According to r2SCAN, cubic KMgBO3 in #198 (remark: without LO-TO splitting) has a top zone-centre optical mode of 1335 cm^-1.
According to r2SCAN, orthorhombic perovskite SrSnO3 in #62 has a modulus of rigidity of 86 GPa and a tensile modulus of 218 GPa.
According to r2SCAN, Mg2Ir2Ge in C2/c has a calculated density of 9.53 g/cm³, a cohesive energy of 4.78 eV atom⁻¹ and a DOS(E_F) of 0.15 per eV per atom.
According to r²SCAN+U, monoclinic FeCr2O8 in #12 has a calculated density of 3.22 g/cm³.
At the r2SCAN level, tetragonal Ta2NiB2 in #127 shows a net spin moment of 0.00 μB per atom.
According to r²SCAN+D4, monoclinic (CNCl)(CCl4) in #9 has a calculated density of 1.76 g/cm³.
According to r2SCAN, tetragonal ScZr2In in #123 has a ΔE_f of -0.29 eV atom⁻¹.
According to r²SCAN+rVV10, La4Zn3As8 in P-42m has a cell volume per atom of 22.7 Å³ per atom.